Computed values

rhombohedral BaRhF6 (R-3m), oxygen substitutional on fluorine (O(F)), 8.33% O by r2SCAN -> net spin moment of the cell 3 μB, largest spin moment on one atom 0.789 μB
CrVO4-type PVO4 (Cmcm), Si substituting for P, 1 in 6 by r²SCAN+D3(BJ) (remark: not the ground state) -> net spin moment of the cell 11 μB, largest spin moment on one atom 1.624 μB
rhombohedral CsNa2Bi (R-3m), neutral sodium vacancy (V(Na)), 32-atom cell by r2SCAN (remark: doubtful: the moment doesn't fit the electron count, so bands are partly filled on this k-mesh) -> net spin moment of the cell 0.779 μB, largest spin moment on one atom 0.162 μB
ScAlO3 perovskite, cadmium substitutional on scandium (Cd(Sc)), 1 in 8 by PBEsol -> net spin moment of the cell 0.962 μB, largest spin moment on one atom 0.135 μB